Formula	Symmetry	Functional	Remark	Result
hexagonal Fe3GaSi2	P6/mmm, no. 191	HSE06	-	magnetic moment per formula unit 0.00 μB
monoclinic KCuMnCl6	C2, no. 5	r2SCAN+U+rVV10	-	magnetic moment 5.00 μB/formula unit
orthorhombic PdNi2CoIn2	Cmmm, no. 65	r2SCAN	another spin order may be lower	net moment per formula unit 3.06 μB
tetragonal KNa4Ca4(AsO4)4F	I-4, no. 82	r2SCAN	-	net moment 0.00 μB per formula unit
cubic La2CoTiO6	Fm-3m, no. 225	r2SCAN	not the ground state	total magnetic moment per formula unit 3.0 μB
Sc2C	R-3m	r2SCAN+D4	the magnetic order is undecided	net moment 0.16 μB/formula unit
orthorhombic FeOF	Pbca, no. 61	r2SCAN+U	-	net moment per formula unit 0.00 μB
rhombohedral FrOsF6	R-3m, no. 166	HSE06	other calculations of this phase find no net moment	magnetic moment per formula unit 3.00 μB